First-principles data

crystal; symmetry; case; method; remark; surface electron affinity [eV]
(101) tetragonal spinel CuCr2O4 surface; -; top layer Cu, then 2 O, from the bulk band edges; DFT-r2SCAN; -; 5.77
(100) SrS3 surface; Aea2, orthorhombic; slab thickness = 10.1 Å; HISS; -; 2.85
BaBAsO5; P3121; (21-30) surface, ending in O (out of BaAsO) over O, BaAs (out of Ba2BAs2O), O, O (out of BO2), O (out of BaAsO), O, BaBAs (out of Ba2BAs2O), BO (out of BO2), 2 O, O, O, O, O, BO (out of BO2) and BaAsO, from the bulk band edges; DFT-r2SCAN; -; 2.59
(110) Sr5Sn2P6 surface; Pbam, orthorhombic; top layer Sr, then P, Sr and SnP2, from the bulk band edges; r2SCAN+rVV10; -; 1.58
scheelite-type BaMoO4; I41/a; (001) surface, ending in 2 O over BaMo, from the bulk band edges; DFT-HSE06; -; 2.45
(001) SrSnO2 surface; Pmmn, orthorhombic; top layer Sn, then 2 O, from the bulk band edges; r2SCAN+rVV10; -; 4.17
K4MgW3O12; P-1; (001) surface, ending in half a plane of K over O, from the bulk band edges; DFT-HSE06; -; 0.33
(010) Li2SnTeO6 surface; Pnn2, orthorhombic; top layer O, then 2 O, from the bulk band edges; DFT-r2SCAN; -; 5.01
Mg3TeSe2; Cc; (33-1) surface, ending in Mg over Mg2TeSe2, from the bulk band edges; DFT-HSE06; -; 3.22
Na2HfI6; R-3; sheet, 3 layers; rev-vdW-DF2; -; 4.28
(112) La2NiO4 surface; P42/ncm, tetragonal; top layer O, then half a plane of O and LaO, from the bulk band edges; r2SCAN+U; -; 1.64
(001) ScSbO4 surface; P21/c, monoclinic; slab thickness = 13.2 Å; DFT-HSE06; -; 4.04
Sr4As2Te; Fd-3m; (111) surface, ending in half a plane of As over Te, from the bulk band edges; DFT-HSE06; -; 3.29
(100) K2PdAs2 surface; Cmcm, orthorhombic; top layer As, then K2Pd, from the bulk band edges; DFT-HSE06; -; 2.03
(101) Sr3Cu2Sc2O5S2 surface; I4/mmm, tetragonal; top layer S, then Cu, from the bulk band edges; DFT-HSE06; -; 1.00
(001) NdPS surface; Pnma, orthorhombic; top layer S, then S and Nd, from the bulk band edges; DFT-HSE06; 4f levels left out; 4.94